DFT results

formula	space group	case	method	result
AmVS3	Pnma	-	r2SCAN	energy above the hull (EAH) 26 meV per atom; atomisation energy per atom 4.77 eV atom⁻¹; DOS at the Fermi level 0.79 per eV per atom; bare electronic specific heat coefficient γ 9.30 mJ/(mol K²); D_calc 6.83 g/cm^3; ΔHf (incl. SOC) -1.620 eV atom⁻¹
CrMn2SnN	P4/mmm	-	r2SCAN	energy above the hull (EAH) 52 meV per atom; atomisation energy per atom 3.93 eV atom⁻¹; DOS at the Fermi level 0.30 per eV per atom; bare electronic specific heat coefficient γ 3.50 mJ/(mol K²); D_calc 7.04 g/cm^3; ΔHf (incl. SOC) -0.328 eV atom⁻¹
cubic Mo6PtGe	Pm-3, cubic	-	r2SCAN	energy above the hull (EAH) 9 meV per atom; atomisation energy per atom 5.57 eV atom⁻¹; DOS at the Fermi level 0.46 per eV per atom; bare electronic specific heat coefficient γ 8.72 mJ/(mol K²); D_calc 11.46 g/cm^3; ΔHf (incl. SOC) -0.157 eV atom⁻¹
monoclinic Cr3Fe	P2/m, monoclinic	-	r2SCAN	energy above the hull (EAH) 199 meV per atom; atomisation energy per atom 3.58 eV atom⁻¹; DOS at the Fermi level 0.11 per eV per atom; bare electronic specific heat coefficient γ 1.04 mJ/(mol K²); D_calc 7.14 g/cm^3
orthorhombic Ti4Ru3Pt	Pmmm, orthorhombic	-	r2SCAN	energy above the hull (EAH) 67 meV per atom; atomisation energy per atom 6.23 eV atom⁻¹; DOS at the Fermi level 0.81 per eV per atom; bare electronic specific heat coefficient γ 15.28 mJ/(mol K²); D_calc 9.74 g/cm^3; ΔHf (incl. SOC) -0.812 eV atom⁻¹
cubic RuPt3	Pm-3m, cubic	-	PET-OMAD-S (machine-learned potential)	orientation-averaged linear thermal expansion coefficient αL(300 K) 8.255 10⁻⁶/K; mean Gruneisen parameter ⟨γ⟩ (300 K) 2.529; constant-pressure heat capacity (Cp) at 300 K 97.72 J/(mol K); entropy at 298.15 K 146.20 J/(mol K)
orthorhombic Mn3Rh4Cu	Pmmm, orthorhombic	-	r2SCAN	energy above the hull (EAH) 29 meV per atom; atomisation energy per atom 4.71 eV atom⁻¹; DOS at the Fermi level 1.02 per eV per atom; bare electronic specific heat coefficient γ 19.20 mJ/(mol K²); D_calc 9.80 g/cm^3
hexagonal CuRhO2	P6_3/mmc, hexagonal	-	r2SCAN	vibrational entropy S_vib at T = 50 K 6.8 J/(mol K); vibrational entropy S_vib at T = 100 K 22.4 J/(mol K); vibrational entropy S_vib at T = 200 K 52.4 J/(mol K); vibrational entropy S_vib at T = 298 K 79.2 J/(mol K); vibrational entropy S_vib at T = 600 K 138.0 J/(mol K); vibrational entropy S_vib at T = 1000 K 186.4 J/(mol K)
Ti5SiSb3	P63/mcm	-	PET-MAD, by thermodynamic integration	m.p. (universal ML force field) 1743 K; uMLIP-predicted latent heat of melting 198.0 kJ/mol; ΔV/V on melting (uMLIP) 9.3 %
A15 Ti3Pt	-	biaxial ε∥ = -2%, (111) plane	PBEsol+DMFT	γ 14.096 mJ/(mol K²)
orthorhombic Cu6Zn6In	Immm, orthorhombic	-	r2SCAN	energy above the hull (EAH) 47 meV per atom; atomisation energy per atom 2.72 eV atom⁻¹; DOS at the Fermi level 0.19 per eV per atom; bare electronic specific heat coefficient γ 5.7 mJ/(mol K²); D_calc 8.34 g/cm^3
Cs3KZn2F9	P-3m1	-	r2SCAN	energy above the hull (EAH) 19 meV per atom; atomisation energy per atom 3.60 eV atom⁻¹; DOS at the Fermi level 0.29 per eV per atom; bare electronic specific heat coefficient γ 10.3 mJ/(mol K²); D_calc 4.83 g/cm^3